DFT results

crystal & space group & case & functional & longest distance from Be to its first shell of neighbours [Å] & strain normal to the (001) plane [%] \\
\hline
beryllium zinc selenide (Be$_2$ZnSe$_3$) & Cc, monoclinic & +3.6% equibiaxial strain in (001) & DFT-r2SCAN & 2.338 & -1.588 \\